First-principles data

Ni9AlGe2 (space group P4/mmm, No. 123) by r2SCAN => plasma frequency 2.04 eV, rms Fermi velocity 1.70 ×10⁵ m/s, resistivity times mean free path 25.4 ×10⁻¹⁶ Ω m², lowest plasma frequency 1.71 eV, highest plasma frequency 2.19 eV, resistivity times mean free path along best axis 22.1 ×10⁻¹⁶ Ω m²
BaCa2Al2Ge2 (space group Immm, No. 71) by r2SCAN => plasma frequency 2.49 eV, rms Fermi velocity 4.83 ×10⁵ m/s, resistivity times mean free path 39.1 ×10⁻¹⁶ Ω m², lowest plasma frequency 0.88 eV, highest plasma frequency 3.38 eV, resistivity times mean free path along best axis 21.8 ×10⁻¹⁶ Ω m²
LaCu2Zn (space group R3m, No. 160) by r2SCAN => plasma frequency 5.01 eV, rms Fermi velocity 4.79 ×10⁵ m/s, resistivity times mean free path 10.4 ×10⁻¹⁶ Ω m², lowest plasma frequency 3.72 eV, highest plasma frequency 5.54 eV, resistivity times mean free path along best axis 8.99 ×10⁻¹⁶ Ω m²
Pd9Cu2Zn (space group P4/mmm, No. 123) by r2SCAN => plasma frequency 5.87 eV, rms Fermi velocity 4.12 ×10⁵ m/s, resistivity times mean free path 7.26 ×10⁻¹⁶ Ω m², lowest plasma frequency 5.63 eV, highest plasma frequency 5.99 eV, resistivity times mean free path along best axis 7.05 ×10⁻¹⁶ Ω m²
ScIr2Ga7 (space group I4/mmm, No. 139) by r2SCAN => plasma frequency 5.25 eV, rms Fermi velocity 6.30 ×10⁵ m/s, resistivity times mean free path 12.0 ×10⁻¹⁶ Ω m², lowest plasma frequency 4.62 eV, highest plasma frequency 5.55 eV, resistivity times mean free path along best axis 11.0 ×10⁻¹⁶ Ω m²
TiPtZnAl (space group F-43m) by r2SCAN => plasma frequency 4.06 eV, rms Fermi velocity 4.26 ×10⁵ m/s, resistivity times mean free path 13.7 ×10⁻¹⁶ Ω m²
Cu2BS3 (space group Cmc2_1, No. 36) by r2SCAN => plasma frequency 2.53 eV, rms Fermi velocity 2.35 ×10⁵ m/s, resistivity times mean free path 19.3 ×10⁻¹⁶ Ω m², lowest plasma frequency 2.19 eV, highest plasma frequency 2.73 eV, resistivity times mean free path along best axis 16.8 ×10⁻¹⁶ Ω m²
Ca2GaBr (space group P2_1/m, No. 11) by r²SCAN+rVV10 => plasma frequency 0.46 eV, rms Fermi velocity 1.41 ×10⁵ m/s, resistivity times mean free path 374 ×10⁻¹⁶ Ω m², lowest plasma frequency 0.37 eV, highest plasma frequency 0.56 eV, resistivity times mean free path along best axis 287 ×10⁻¹⁶ Ω m²
BaCu3S3 (space group Pm-3n) by r2SCAN => plasma frequency 2.72 eV, rms Fermi velocity 4.36 ×10⁵ m/s, resistivity times mean free path 29.2 ×10⁻¹⁶ Ω m²
MgPdZn6 (space group C2/m, No. 12) by r2SCAN => plasma frequency 6.65 eV, rms Fermi velocity 10.4 ×10⁵ m/s, resistivity times mean free path 12.4 ×10⁻¹⁶ Ω m², lowest plasma frequency 5.52 eV, highest plasma frequency 7.55 eV, resistivity times mean free path along best axis 10.3 ×10⁻¹⁶ Ω m²
Pd12Bi3Te (space group P4/mmm, No. 123) by r2SCAN => plasma frequency 3.02 eV, rms Fermi velocity 2.83 ×10⁵ m/s, resistivity times mean free path 19.0 ×10⁻¹⁶ Ω m², lowest plasma frequency 2.46 eV, highest plasma frequency 3.27 eV, resistivity times mean free path along best axis 16.1 ×10⁻¹⁶ Ω m²
LaCuGa2 (space group Cmmm, No. 65) by r2SCAN => plasma frequency 4.58 eV, rms Fermi velocity 5.04 ×10⁵ m/s, resistivity times mean free path 12.7 ×10⁻¹⁶ Ω m², lowest plasma frequency 3.67 eV, highest plasma frequency 5.15 eV, resistivity times mean free path along best axis 10.1 ×10⁻¹⁶ Ω m²
Y3RuIn3Sn2 (space group P-62m, No. 189) by r2SCAN => plasma frequency 1.88 eV, rms Fermi velocity 3.81 ×10⁵ m/s, resistivity times mean free path 59.2 ×10⁻¹⁶ Ω m², lowest plasma frequency 1.79 eV, highest plasma frequency 1.92 eV, resistivity times mean free path along best axis 58.5 ×10⁻¹⁶ Ω m²
Y4Rh3 (space group R-3m, No. 166) by r2SCAN => plasma frequency 3.70 eV, rms Fermi velocity 5.02 ×10⁵ m/s, resistivity times mean free path 18.6 ×10⁻¹⁶ Ω m², lowest plasma frequency 3.69 eV, highest plasma frequency 3.73 eV, resistivity times mean free path along best axis 18.4 ×10⁻¹⁶ Ω m²
Ti8N5 (space group P-4m2) by r2SCAN => plasma frequency 2.83 eV, rms Fermi velocity 2.79 ×10⁵ m/s, resistivity times mean free path 20.2 ×10⁻¹⁶ Ω m², lowest plasma frequency 2.81 eV, highest plasma frequency 2.87 eV, resistivity times mean free path along best axis 19.9 ×10⁻¹⁶ Ω m²
Hf5ZrIn6 (space group Immm, No. 71) by r2SCAN => plasma frequency 4.90 eV, rms Fermi velocity 6.10 ×10⁵ m/s, resistivity times mean free path 13.0 ×10⁻¹⁶ Ω m², lowest plasma frequency 4.16 eV, highest plasma frequency 5.34 eV, resistivity times mean free path along best axis 11.2 ×10⁻¹⁶ Ω m²
YAg2Zn3 (space group P6/mmm) by r2SCAN => plasma frequency 5.36 eV, rms Fermi velocity 6.74 ×10⁵ m/s, resistivity times mean free path 12.7 ×10⁻¹⁶ Ω m², lowest plasma frequency 4.98 eV, highest plasma frequency 6.06 eV, resistivity times mean free path along best axis 10.9 ×10⁻¹⁶ Ω m²
Ta2Cr4Zn3C3 (space group C2/c) by r2SCAN => plasma frequency 1.09 eV, rms Fermi velocity 1.67 ×10⁵ m/s, resistivity times mean free path 75.3 ×10⁻¹⁶ Ω m², lowest plasma frequency 0.86 eV, highest plasma frequency 1.28 eV, resistivity times mean free path along best axis 62.4 ×10⁻¹⁶ Ω m²
Rb4Pu3ZrS8 (space group R-3m) by r²SCAN+rVV10 => plasma frequency 0.76 eV, rms Fermi velocity 1.02 ×10⁵ m/s, resistivity times mean free path 115 ×10⁻¹⁶ Ω m², lowest plasma frequency 0.50 eV, highest plasma frequency 0.86 eV, resistivity times mean free path along best axis 89.1 ×10⁻¹⁶ Ω m²
Sc3NiPt2 (space group P4/mmm, No. 123) by r2SCAN => plasma frequency 6.60 eV, rms Fermi velocity 6.95 ×10⁵ m/s, resistivity times mean free path 8.13 ×10⁻¹⁶ Ω m², lowest plasma frequency 6.49 eV, highest plasma frequency 6.65 eV, resistivity times mean free path along best axis 8.01 ×10⁻¹⁶ Ω m²
Ca3Rh2Ga4 (space group C2/m, No. 12) by r2SCAN => plasma frequency 3.11 eV, rms Fermi velocity 4.04 ×10⁵ m/s, resistivity times mean free path 22.0 ×10⁻¹⁶ Ω m², lowest plasma frequency 2.28 eV, highest plasma frequency 3.73 eV, resistivity times mean free path along best axis 16.9 ×10⁻¹⁶ Ω m²
BaMgGa2Sn2 (space group P-3m1, No. 164) by r2SCAN => plasma frequency 4.26 eV, rms Fermi velocity 8.48 ×10⁵ m/s, resistivity times mean free path 26.0 ×10⁻¹⁶ Ω m², lowest plasma frequency 1.90 eV, highest plasma frequency 5.04 eV, resistivity times mean free path along best axis 19.4 ×10⁻¹⁶ Ω m²
CaLaPtAg (space group Amm2, No. 38) by r2SCAN => plasma frequency 3.73 eV, rms Fermi velocity 4.58 ×10⁵ m/s, resistivity times mean free path 17.1 ×10⁻¹⁶ Ω m², lowest plasma frequency 3.17 eV, highest plasma frequency 4.06 eV, resistivity times mean free path along best axis 14.8 ×10⁻¹⁶ Ω m²
Ca3Al8 (space group Immm) by r2SCAN => plasma frequency 4.43 eV, rms Fermi velocity 7.01 ×10⁵ m/s, resistivity times mean free path 18.5 ×10⁻¹⁶ Ω m², lowest plasma frequency 2.45 eV, highest plasma frequency 5.81 eV, resistivity times mean free path along best axis 11.3 ×10⁻¹⁶ Ω m²
La6NiRuIn2 (space group R-3, No. 148) by r2SCAN => plasma frequency 2.88 eV, rms Fermi velocity 3.51 ×10⁵ m/s, resistivity times mean free path 22.1 ×10⁻¹⁶ Ω m², lowest plasma frequency 2.87 eV, highest plasma frequency 2.89 eV, resistivity times mean free path along best axis 21.7 ×10⁻¹⁶ Ω m²
Hf2NbC3 (space group Pnma, No. 62) by r2SCAN => plasma frequency 4.47 eV, rms Fermi velocity 6.40 ×10⁵ m/s, resistivity times mean free path 16.4 ×10⁻¹⁶ Ω m², lowest plasma frequency 4.00 eV, highest plasma frequency 4.88 eV, resistivity times mean free path along best axis 14.0 ×10⁻¹⁶ Ω m²
Ti2NbN (space group R-3m, No. 166) by r2SCAN => plasma frequency 4.25 eV, rms Fermi velocity 3.68 ×10⁵ m/s, resistivity times mean free path 10.7 ×10⁻¹⁶ Ω m², lowest plasma frequency 3.63 eV, highest plasma frequency 4.52 eV, resistivity times mean free path along best axis 9.69 ×10⁻¹⁶ Ω m²
YNiAl3 (space group Pnma, No. 62) by r2SCAN => plasma frequency 3.63 eV, rms Fermi velocity 4.90 ×10⁵ m/s, resistivity times mean free path 19.4 ×10⁻¹⁶ Ω m², lowest plasma frequency 2.28 eV, highest plasma frequency 5.09 eV, resistivity times mean free path along best axis 9.89 ×10⁻¹⁶ Ω m²
ZrTa4Ru5 (space group P4/mmm, No. 123) by r2SCAN => plasma frequency 4.31 eV, rms Fermi velocity 4.05 ×10⁵ m/s, resistivity times mean free path 12.3 ×10⁻¹⁶ Ω m², lowest plasma frequency 3.23 eV, highest plasma frequency 4.76 eV, resistivity times mean free path along best axis 10.5 ×10⁻¹⁶ Ω m²
LaScAu (space group P4/nmm, No. 129) by r2SCAN => plasma frequency 3.59 eV, rms Fermi velocity 3.88 ×10⁵ m/s, resistivity times mean free path 15.6 ×10⁻¹⁶ Ω m², lowest plasma frequency 3.11 eV, highest plasma frequency 4.41 eV, resistivity times mean free path along best axis 11.5 ×10⁻¹⁶ Ω m²
Sr3Ag2Sb3 (space group Cmcm, No. 63) by r²SCAN+rVV10 => plasma frequency 1.85 eV, rms Fermi velocity 3.65 ×10⁵ m/s, resistivity times mean free path 54.8 ×10⁻¹⁶ Ω m², lowest plasma frequency 1.49 eV, highest plasma frequency 2.26 eV, resistivity times mean free path along best axis 36.0 ×10⁻¹⁶ Ω m²
Fe2Rh6Pt (space group C2/m, No. 12) by r2SCAN => plasma frequency 2.79 eV, rms Fermi velocity 2.12 ×10⁵ m/s, resistivity times mean free path 14.8 ×10⁻¹⁶ Ω m², lowest plasma frequency 2.49 eV, highest plasma frequency 3.04 eV, resistivity times mean free path along best axis 12.3 ×10⁻¹⁶ Ω m²